Calculated properties

At the r²SCAN level, cubic GaLaF₆ (Fm3̄m) shows a formation energy of -3.6 eV per atom.